Simulation summary

compound; space group; theory; result
Zr2MnRh; P4/mmm, no. 123; r2SCAN; "mean Bader basin volume (Zr) 15.0 Å³; mean Bader basin volume (Mn) 18.3 Å³; mean Bader basin volume (Rh) 23.1 Å³"
Hf2Ni3; I4/mmm, no. 139; r2SCAN; "mean Bader basin volume (Hf) 13.4 Å³; mean Bader basin volume (Ni) 15.5 Å³"
Mg(VO)4(PO4)4; P1, no. 1; r2SCAN+U; "mean Bader basin volume (Mg) 5.2 Å³; mean Bader basin volume (V) 6.7 Å³; mean Bader basin volume (P) 2.7 Å³; mean Bader basin volume (O) 14.4 Å³"
Rb2LiMnCl5; Cmc21, no. 36; r2SCAN+U+rVV10; "mean Bader basin volume (Rb) 26.5 Å³; mean Bader basin volume (Li) 4.0 Å³; mean Bader basin volume (Mn) 12.9 Å³; mean Bader basin volume (Cl) 33.9 Å³"
Sr3Ga2Sn3; Cmcm, no. 63; r2SCAN; "mean Bader basin volume (Sr) 21.7 Å³; mean Bader basin volume (Ga) 26.0 Å³; mean Bader basin volume (Sn) 39.0 Å³"
Ba3YInS6; R-3c, no. 167; r2SCAN+rVV10; "mean Bader basin volume (Ba) 26.3 Å³; mean Bader basin volume (Y) 15.3 Å³; mean Bader basin volume (In) 14.5 Å³; mean Bader basin volume (S) 30.4 Å³"
Pd4AgB; Immm, no. 71; r2SCAN; "mean Bader basin volume (Pd) 15.8 Å³; mean Bader basin volume (Ag) 15.9 Å³; mean Bader basin volume (B) 6.0 Å³"
La5Pt2Sn; I4/mcm; r2SCAN; "mean Bader basin volume (La) 26.2 Å³; mean Bader basin volume (Pt) 32.5 Å³; mean Bader basin volume (Sn) 43.9 Å³"
TaNi6Zn; P4/mmm, no. 123; r2SCAN; "mean Bader basin volume (Ta) 12.2 Å³; mean Bader basin volume (Ni) 11.5 Å³; mean Bader basin volume (Zn) 10.6 Å³"
La6IrCl11; C2/m, no. 12; r2SCAN+rVV10; "mean Bader basin volume (La) 22.1 Å³; mean Bader basin volume (Ir) 36.3 Å³; mean Bader basin volume (Cl) 29.0 Å³"
TlMn2InBr8; C2/m, no. 12; r2SCAN+U+rVV10; "mean Bader basin volume (Tl) 34.2 Å³; mean Bader basin volume (Mn) 15.2 Å³; mean Bader basin volume (In) 15.2 Å³; mean Bader basin volume (Br) 37.0 Å³"
TiRhIn; P-62m, no. 189; r2SCAN; "mean Bader basin volume (Ti) 11.1 Å³; mean Bader basin volume (Rh) 21.1 Å³; mean Bader basin volume (In) 18.4 Å³"